Sc₂Se₂O₁₀Te [P2₁/c], (001) facet, O-terminated, with O, Se and Te beneath
functional: DFT (r2SCAN)
surface formation energy: 0.41 J/m^2

BaMg(CO3)2 [R-3], Mg vacancy
functional: hybrid DFT (HSE06)
ε(0/−2) − Ev: 1.15 eV
Ec − ε(0/−2): 5.10 eV

FePS [P2₁/c], point defect Hᵢ
functional: r²SCAN with HSE06 band edges
ε(+1/0) − Ev: 1.09 eV
Ec − ε(+1/0): 0.10 eV

TiRu6Al5 [C2/m], In substituting for Al (site 1 of 3), 1 in 15
functional: DFT-PBEsol
DOS within ~0.4 eV of EF: 0.756 states/eV per atom